First-principles data

According to HSE06 hybrid DFT, CoZn (space group Pm$\bar{3}$m, #221) (remark: doubtful) has a volume of the unit cell (Z = 1) of 27.52 Å³ and a volume per atom of 13.76 Å³.

According to DFT (PBEsol), ordered LaCuAl$_{0.5}$Ga$_{2.5}$ (space group Amm2, #38) has a volume of the unit cell (20 atoms) of 373.7 Å³ and a volume per atom of 18.68 Å³.